We ran r2SCAN on orthorhombic Hf$_4$ZnGa$_3$ (Pmm2) and found that its wavelength (dip in reflectance) is 460 nm and its reflectance (dip in reflectance) is 32 %. We ran r2SCAN on rhombohedral Tm$_6$UO$_{12}$ (R$\bar{3}$) (T/K = 300) and found that its median free path (heat carriers) is 69 nm, its median speed (heat carriers) is 2.6 km/s and its median lifetime (heat carriers) is 20 ps. We ran HSE06 on tetragonal Rb$_4$MgH$_6$ (P4/mnc) and found that its computed band gap is 3.11 eV. When Ag2Ir2O5 (C2/m) is calculated with r2SCAN, the density is 10.52 g/cm³, the energy above competing phases is 48 meV/atom, the cohesive energy is 4.43 eV/atom and the states at Fermi level is 0.45 per eV per atom. We ran r2SCAN on a neutral Cu interstitial defect ($\mathrm{Cu_{i}}$) in orthorhombic Sn$_3$Ge$_2$Si$_3$ (Pmm2) (32 atoms per supercell) and found that its largest shift of a host atom is 0.046 Å. When Ni3P2S8 (P-3m1) is calculated with r²SCAN+rVV10, the energy above hull is 79 meV/atom, the cohesive energy is 3.93 eV/atom and the density is 3.04 g/cm³. When Rb2NaHgF6 (I4/m) is calculated with r2SCAN, the mean electron mass is 3.40 m_e. When monoclinic lanthanum tetraphosphate (C2/c) is calculated with r2SCAN, the hole mass (along b) is 1.8 m_e and the hole mass (along c) is 3.6 m_e. When tetragonal Ca$_2$FeNi$_3$Ge$_4$ (P$\bar{4}$m2) is calculated with r2SCAN, the states at the Fermi level is 0.48 per eV per atom. We ran r²SCAN+U on triclinic NiRhBO$_5$ (P$\bar{1}$) (remark: may be too low, without LO-TO splitting) and found that its highest phonon frequency is 887 cm-1. When B2 ScRu (Pm-3m) is calculated with r2SCAN, the London penetration depth without defects in r2SCAN, with any correction for spin-orbit coupling is 30 nm, the coherence length without defects in r2SCAN, with any correction for spin-orbit coupling is 4838 nm, the product of λ and the phonons' mean square energy in r2SCAN, with any correction for spin-orbit coupling is 151 meV² and the logarithmic mean energy of the phonons that couple is 18.1 meV. We ran r2SCAN on Sc4SbPSe2 (P2/m) and found that its absorption of a small sphere in water (400 to 700 nm) is 14 μm²/μm³ and its absorption of a small sphere in water (700 to 1350 nm) is 12 μm²/μm³. We ran r2SCAN on tetragonal Ti$_2$MoSn (P4/mmm) (remark: metallic, and in good metals electrons carry most of the heat) and found that its electronic thermal conductivity by Wiedemann Franz at 300 K is 22 W/(m K), its bulk over shear modulus is 2.37, its longitudinal sound speed is 5.58 km/s, its transverse sound speed is 2.90 km/s, its mean sound speed is 3.25 km/s, its Debye temperature is 374 K and its minimum lattice thermal conductivity is 0.95 W/(m K). When Ru2ZnB (No. 63) is calculated with r2SCAN (remark: metallic, and in good metals electrons carry most of the heat), the bulk over shear modulus is 2.10, the longitudinal sound speed is 6.32 km/s, the transverse sound speed is 3.41 km/s, the mean sound speed is 3.81 km/s, the Debye temperature is 499 K and the minimum lattice thermal conductivity is 1.4 W/(m K). When orthorhombic tungsten diphosphide (Cmc2$_1$) is calculated with r2SCAN, the states at Fermi level with spin-orbit coupling is 0.18 per eV per atom and the cohesive energy with spin-orbit coupling is 5.17 eV/atom. We ran r2SCAN on stannite Cu2MnSnS4 (I-42m) (remark: may be too low, without LO-TO splitting) and found that its highest phonon frequency is 351 cm-1. We ran HSE06 + SOC on n-type conduction in orthorhombic MgZrN$_2$ (Pnma) and found that its Seebeck coefficient at 600 K (doping 1e+18 per cm³) is -579 μV/K, its Seebeck coefficient at 600 K (doping 1e+19 per cm³) is -382 μV/K, its Seebeck coefficient at 600 K (doping 1e+20 per cm³) is -191 μV/K and its Seebeck coefficient at 600 K (doping 1e+21 per cm³) is -60 μV/K. We ran r2SCAN on B2 nickel monosilicide (Pm$\bar{3}$m) and found that its elastic constant (C11) is 210 GPa, its elastic constant (C12) is 196 GPa and its elastic constant (C44) is 63.6 GPa. We ran HSE06 on tetragonal PbAg$_2$S$_2$ (I4$_1$/amd) and found that its computed smallest direct gap is 1.806 eV. When Zn2STe (R3m) is calculated with PET-MAD-S 1.6 (machine-learned potential), the lowest optical phonon at the zone centre (negative if imaginary) is 38.95 cm⁻¹. When orthorhombic Sr$_4$Zr$_3$O$_{10}$ (Pbca) is calculated with r2SCAN, the nearest neighbours (Zr–O) is 2.09 Å and the nearest neighbours (Sr–O) is 2.44 Å. We ran r²SCAN shifted to the HSE06 gap on cubic Ba$_2$CdUO$_6$ (Fm$\bar{3}$m) and found that its onset of direct absorption at 10 per μm is 5.27 eV, its direct absorption at 589 nm is 0.00 per μm and its efficiency of an ideal solar cell 0.5 μm thick by direct absorption is 0.0 %. When NaAuF4 (I4/mcm) is calculated with HSE06, the lattice constant a is 5.717 Å, the lattice constant c is 10.57 Å, the density is 5.692 g/cm³ and the mean distance to the nearest neighbour is 2.018 Å. In experiments on NaAuF4 (I4/mcm), a = 5.64, c = 10.49 Å (KBrF4 type, X-ray powder diffraction) and the density is 5.88 g/cm³ (KBrF4 type, powder, X-ray density). When monoclinic BSeCl (C2/m) is calculated with r²SCAN+rVV10, the field gradient Vzz (B) is 2.35 ×10²¹ V/m², the field gradient's asymmetry (B) is 0.10, the quadrupole coupling size (B) is 2.31 MHz, the highest NQR line (B) is 1.16 MHz, the field gradient Vzz (Se) is 23.9 ×10²¹ V/m² and the field gradient's asymmetry (Se) is 0.36. When the (101) surface of AuAlS2 (P42/m) (16.7 Å film) is calculated with WC, the surface ionization energy is 6.04 eV. We ran r²SCAN+rVV10 on rhombohedral SrGe$_2$As$_2$ (R$\bar{3}$m) and found that its sunlight absorbed by an opaque piece is 52 %, its daylight through a 10 nm film is 22 %, its width of hyperbolic range is 0.00 eV and its mean interband ε2 from 800 to 2500 nm is 9.4. We ran r2SCAN on cubic Sr$_2$AlRhO$_6$ (Fm$\bar{3}$m) and found that its reflectance (450 nm) is 9 %, its reflectance (550 nm) is 10 %, its reflectance (633 nm) is 15 % and its reflectance (650 nm) is 15 %. We ran HSE06 + SOC on holes in Zn2SiO4 (R-3) and found that its Seebeck coefficient at 600 K (doping 1e+18 per cm³) is 768 μV/K, its Seebeck coefficient at 600 K (doping 1e+19 per cm³) is 569 μV/K, its Seebeck coefficient at 600 K (doping 1e+20 per cm³) is 372 μV/K and its Seebeck coefficient at 600 K (doping 1e+21 per cm³) is 186 μV/K. We ran r2SCAN on tetragonal Pt$_6$InBi (P4/mmm) and found that its volume is 16.9 Å³/atom. When tetragonal CaNiN$_2$ (P4/mmm) is calculated with r2SCAN, the energy of formation is -0.35 eV/atom. When PuI4 (P-1) is calculated with r²SCAN+rVV10, the electrons per atom (filled shells, Pu 6d) is 2.3, the electrons per atom (filled shells, Pu 5f) is 5.1, the band centre from the valence band top (filled shells, Pu 5f) is -1.45 eV, the electrons per atom (filled shells, I 5p) is 5.1 and the band centre from the valence band top (filled shells, I 5p) is -1.64 eV. When MgHg2Se3 (Cc) is calculated with HSE06, the mean electron mass is 0.09 m_e.